Formula; Symmetry; Method; Result
MgCd3S4; P-43m; r²SCAN+rVV10; "mean Bader basin volume (Mg) 6.4 Å³; mean Bader basin volume (Cd) 20.4 Å³; mean Bader basin volume (S) 31.8 Å³"
tetragonal Sr3Ni2O6; I4/mmm; r²SCAN+U; "mean Bader basin volume (Sr) 15.8 Å³; mean Bader basin volume (Ni) 9.1 Å³; mean Bader basin volume (O) 13.3 Å³"
monoclinic YMn4Am3O12; Pm; r²SCAN+U; "mean Bader basin volume (Y) 12.3 Å³; mean Bader basin volume (Mn) 7.7 Å³; mean Bader basin volume (Am) 16.6 Å³; mean Bader basin volume (O) 12.0 Å³"
tetragonal Y2AgGa8; P4/mmm; r²SCAN; "mean Bader basin volume (Y) 15.3 Å³; mean Bader basin volume (Ag) 19.3 Å³; mean Bader basin volume (Ga) 20.2 Å³"
monoclinic NbCrSi4; C2/m; r²SCAN; "mean Bader basin volume (Nb) 13.2 Å³; mean Bader basin volume (Cr) 10.5 Å³; mean Bader basin volume (Si) 13.8 Å³"
orthorhombic La2GeO4Se; Pbcm; r²SCAN; "mean Bader basin volume (La) 19.0 Å³; mean Bader basin volume (Ge) 7.7 Å³; mean Bader basin volume (O) 13.8 Å³; mean Bader basin volume (Se) 34.4 Å³"
tetragonal SrCa2Ag2; I4/mmm; r²SCAN; "mean Bader basin volume (Sr) 25.5 Å³; mean Bader basin volume (Ca) 18.3 Å³; mean Bader basin volume (Ag) 48.5 Å³"
tetragonal MoCrIr6; P4/mmm; r²SCAN; "mean Bader basin volume (Mo) 11.4 Å³; mean Bader basin volume (Cr) 8.9 Å³; mean Bader basin volume (Ir) 15.5 Å³"
tetragonal Cu4Au3; I4/mmm; r²SCAN; "mean Bader basin volume (Cu) 11.2 Å³; mean Bader basin volume (Au) 18.1 Å³"
La3PN5; I4/mcm; r²SCAN; "mean Bader basin volume (La) 18.2 Å³; mean Bader basin volume (P) 3.6 Å³; mean Bader basin volume (N) 14.4 Å³"
rhombohedral SmCoH6; R-3m; r²SCAN; "mean Bader basin volume (Sm) 16.5 Å³; mean Bader basin volume (Co) 10.6 Å³; mean Bader basin volume (H) 5.8 Å³"
tetragonal Ba2Ag4GeSb3; P-4m2; r²SCAN+rVV10; "mean Bader basin volume (Ba) 27.2 Å³; mean Bader basin volume (Ag) 22.2 Å³; mean Bader basin volume (Ge) 24.1 Å³; mean Bader basin volume (Sb) 30.2 Å³"
tetragonal La2MgAg3Zn4; P-4m2; r²SCAN; "mean Bader basin volume (La) 24.1 Å³; mean Bader basin volume (Mg) 7.8 Å³; mean Bader basin volume (Ag) 24.9 Å³; mean Bader basin volume (Zn) 20.7 Å³"
tetragonal Ta4FeB; P4/mcc; r²SCAN; "mean Bader basin volume (Ta) 15.5 Å³; mean Bader basin volume (Fe) 14.3 Å³; mean Bader basin volume (B) 11.7 Å³"
monoclinic Ca2Ag3Al2; C2/m; r²SCAN; "mean Bader basin volume (Ca) 15.3 Å³; mean Bader basin volume (Ag) 28.2 Å³; mean Bader basin volume (Al) 19.5 Å³"
Cu5F8; C2/m; r²SCAN+U; "mean Bader basin volume (Cu) 10.7 Å³; mean Bader basin volume (F) 12.7 Å³"
hexagonal EuCoOSe; P6_3mc; r²SCAN; "mean Bader basin volume (Eu) 18.4 Å³; mean Bader basin volume (Co) 13.5 Å³; mean Bader basin volume (O) 15.0 Å³; mean Bader basin volume (Se) 27.9 Å³"
monoclinic CsTlHgCl4; P2_1/m; r²SCAN+rVV10; "mean Bader basin volume (Cs) 38.0 Å³; mean Bader basin volume (Tl) 30.0 Å³; mean Bader basin volume (Hg) 22.7 Å³; mean Bader basin volume (Cl) 31.6 Å³"
rhombohedral Sc3Zn7Al2; R-3m; r²SCAN; "mean Bader basin volume (Sc) 12.7 Å³; mean Bader basin volume (Zn) 18.5 Å³; mean Bader basin volume (Al) 14.2 Å³"
LiTlHg2Br6; C2/c; r²SCAN+rVV10; "mean Bader basin volume (Li) 4.0 Å³; mean Bader basin volume (Tl) 30.7 Å³; mean Bader basin volume (Hg) 26.3 Å³; mean Bader basin volume (Br) 39.4 Å³"
monoclinic AuSn; P2_1/m; r²SCAN; "mean Bader basin volume (Au) 23.7 Å³; mean Bader basin volume (Sn) 20.5 Å³"
orthorhombic KBeTiS3; Cmcm; r²SCAN; "mean Bader basin volume (K) 20.5 Å³; mean Bader basin volume (Be) 2.0 Å³; mean Bader basin volume (Ti) 9.7 Å³; mean Bader basin volume (S) 29.7 Å³"
BaZnCo2F8; P-1; r²SCAN+U; "mean Bader basin volume (Ba) 24.9 Å³; mean Bader basin volume (Zn) 8.8 Å³; mean Bader basin volume (Co) 11.2 Å³; mean Bader basin volume (F) 14.3 Å³"
tetragonal CuInBr4; P-42c; r²SCAN+rVV10; "mean Bader basin volume (Cu) 15.6 Å³; mean Bader basin volume (In) 19.1 Å³; mean Bader basin volume (Br) 35.7 Å³"